formula  symmetry  system  method  scalar surface stress ½ Tr f (positive if tensile) [N/m]
monoclinic La4Ni2Zn3  P2/m, #10  (100)-oriented surface, outermost layer half a plane of Zn, subsurface La  r2SCAN  0.4
tetragonal La3Ni2As2N3  I4/mmm, #139  (112)-oriented surface, outermost layer As, subsurface LaN  r2SCAN  0.9
hexagonal Zr5GeSb3  P6_3/mcm, #193  (0001)-oriented surface, outermost layer half a plane of Zr2Ge, subsurface Zr3Sb3  r2SCAN  1.6
wurtzite indium monobismuthide  -  (10-10)-oriented surface, outermost layer InBi, subsurface InBi  r2SCAN+rVV10  0.5
hexagonal Ba5Bi3  P6_3/mcm, #193  (0001)-oriented surface, outermost layer half a plane of Ba, subsurface Ba3Bi3  r2SCAN+rVV10  0.0
NiRh3Ga2  P-3m1  (0001) surface, ending in half a plane of Rh over Ga  r2SCAN  2.3
HP-bismuth trioxide  -  (10-10)-oriented surface, outermost layer O, subsurface O and BiO  r2SCAN  0.2
tetragonal NaAlGe  P4/nmm, #129  (100)-oriented surface, outermost layer half a plane of NaAlGe, subsurface NaAlGe  r2SCAN  0.3
cubic HfGe  Fm-3m, #225  (111)-oriented surface, outermost layer half a plane of Ge, subsurface Hf  r2SCAN  0.1
half-Heusler ZrNiBi  -  (100)-oriented surface, outermost layer half a plane of Ni, subsurface ZrBi  r2SCAN  1.2
monoclinic V5Te8  C2/m, #12  (11-1)-oriented surface, outermost layer 2 Te, subsurface V2Te2  r2SCAN+rVV10  0.6
tetragonal Ti5RhSb2  I4/mcm, #140  (100)-oriented surface, outermost layer Ti, subsurface Sb  r2SCAN  1.1